## Ba2HgS5 (Pnma), on the r2SCAN+rVV10 structure
r2SCANh results
calculated least direct gap: 2.57 eV

## LiCa3SbO6 (R-3c)
GW (G₀W₀@r2SCAN) results
calculated least direct gap: 6.68 eV
quasiparticle weight at valence top: 0.78
quasiparticle weight at conduction bottom: 0.84
calculated band gap with spin-orbit coupling: 6.34 eV
calculated least direct gap with spin-orbit coupling: 6.68 eV

## Al2(CN2)3 (R-3c)
HSE06 hybrid DFT results
calculated least direct gap: 4.20 eV